Computed values

When monoclinic ordered Hg0.2Zn0.3Cd0.5S0.4Se0.6 (Cm) is calculated with Stillinger-Weber (force field), the conventional cell volume is 999.8 Å³, the number of atoms in the cell is 40 and the volume per atom is 24.99 Å³.

We ran r2SCAN+D4 on trigonal In2Al4N5P (P3m1) and found that its volume of the conventional unit cell (Z = 1) is 160.2 Å³ and its volume per atom is 13.35 Å³.

When monoclinic AgCNS is calculated with PBEsol, the volume of the unit cell (32 atoms) is 555.1 Å³ and the volume per atom is 17.35 Å³.

We ran r2SCAN on rhombohedral ordered CdS0.75Te0.25 (R3m) and found that its unit cell volume (hexagonal axes, 24 atoms) is 663.2 Å³.